Computed values

Compound & Functional & Work of separation (WoS) [J/m²] & Shortest interfacial contact distance [Å] & Contact potential difference Φ(YH2) − Φ(TaO2) [eV] \\
\hline
cubic YH2 (111) on a tetragonal TaO2 (100) substrate & r²SCAN+rVV10 & 1.55 & 1.91 & -1.73 \\